{"compound": "In5ScN6", "space_group": "P3m1, trigonal", "method": "TM", "remark": "doubtful: the gap is so narrow that the bands may be inverted", "electron band mass [m0]": 0.06}
{"compound": "SnSbSe2Br", "space_group": "P21/m, monoclinic", "method": "r²SCAN+rVV10", "cell volume per atom [Å³/atom]": 30.0}
{"compound": "PdCs2I6", "space_group": "I4/mmm, tetragonal", "method": "r²SCAN+rVV10", "energy above hull (E_hull) [meV/atom]": 16, "cohesion energy [eV/atom]": 2.56, "density [g/cc]": 5.20, "heat of formation with spin-orbit effects included [eV/atom]": -0.921}
{"compound": "Ag4Mg3Ca", "space_group": "P4/mmm, tetragonal", "method": "DFT-r2SCAN", "volume-normalised absorption cross-section of a small spherical particle in water over 400–700 nm [μm²/μm³]": 16, "volume-normalised absorption cross-section of a small spherical particle in water over 700–1350 nm [μm²/μm³]": 1.9}
{"compound": "RhTeI", "space_group": "C2/m, monoclinic", "method": "r²SCAN+rVV10", "energy above hull (E_hull) [meV/atom]": 8, "cohesion energy [eV/atom]": 3.68, "density [g/cc]": 7.09, "heat of formation with spin-orbit effects included [eV/atom]": -0.404}
{"compound": "Fd-3m ZnAl2O4(110) on P42/mnm SnO2(100)", "method": "r²SCAN+rVV10 with HSE06 band edges", "valence band offset of ZnAl2O4 with respect to SnO2 [eV]": 0.740, "conduction band offset of ZnAl2O4 with respect to SnO2 [eV]": 3.93}
{"compound": "SnAg14Mg", "space_group": "P4/mmm, tetragonal", "method": "DFT-r2SCAN", "average partial charge on magnesium by Bader partitioning [e]": 1.55, "average partial charge on silver by Bader partitioning [e]": -0.13, "average partial charge on tin by Bader partitioning [e]": 0.33}
{"compound": "AuAgYMg", "space_group": "I4/mmm, tetragonal", "method": "DFT-HSE06", "DOS within ~0.4 eV of EF [states/eV per atom]": 0.441, "highest Γ-point phonon frequency of the simulation cell [cm-1]": 214.7, "ΔE_mix vs. P4/mmm MgYAu2 and P4/mmm MgYAg2 [meV/atom]": -11.17}